First-principles data

Q: What does MACE-MPA-0 (machine-learned potential) give for Ta₂CrCu (Fm-3m)?
A: The longitudinal wave speed c_L in a polycrystal is 5.058 km s⁻¹, the v_t (polycrystal) is 2.292 km s⁻¹ and the Θ_D (elastic) is 312.9 K.

Q: What does SevenNet-l3i5 (machine-learned potential) give for CaMgGa₂ (Fm-3m)?
A: The longitudinal wave speed c_L in a polycrystal is 4.428 km s⁻¹, the v_t (polycrystal) is 2.253 km s⁻¹ and the Θ_D (elastic) is 271.1 K.

Task: estimate the DFT-PBEsol result for Rb₂Cs₂Zn₄AsP₃ (Cm).
Answer: longitudinal wave speed c_L in a polycrystal 4.024 km s⁻¹, v_t (polycrystal) 2.406 km s⁻¹ and Θ_D (elastic) 264.3 K

Task: estimate the MACE-MPA-0 (machine-learned potential) result for Ba2TiTaO6 (Fm-3m).
Answer: longitudinal wave speed c_L in a polycrystal 6.101 km s⁻¹, v_t (polycrystal) 3.465 km s⁻¹ and Θ_D (elastic) 478.6 K